DFT results

Calculations on Ge-site Al in layered monoclinic GeS₂ (Wyck. 4e, frac. coords [0.17, 0.69, 0.78]) with r2SCAN+rVV10 with HSE06 band edges yield an unpaired electron count at charge +1 of 0.00, an unpaired electron count at charge 0 of 1 and an unpaired electron count at charge -1 of 0.00.
With r2SCAN with HSE06 band edges, we obtain for O-site N in Pr₂(HPO₃)₃·H₂O (space group #14) (Wyck. 4e, frac. coords [0.34, 0.12, 0.8]) an unpaired electron count at charge +1 of 0.00, an unpaired electron count at charge 0 of 1 and an unpaired electron count at charge -1 of 0.00.
With r2SCAN+rVV10 with HSE06 band edges, we obtain for Hf on the Ag site in CsAgHfTe₃ (space group #11) an unpaired electron count at charge +2 of 1, an unpaired electron count at charge +1 of 2 and an unpaired electron count at charge 0 of 1.
With r2SCAN with HSE06 band edges, we obtain for B on the Al site in Al₇BN₈ (space group #8) (site at 0.52 0 0.0, multiplicity 2, Wyckoff letter a) (remark: further charges may be stable) an unpaired electron count at charge +2 of 0.00, an unpaired electron count at charge +1 of 1 and an unpaired electron count at charge 0 of 0.00.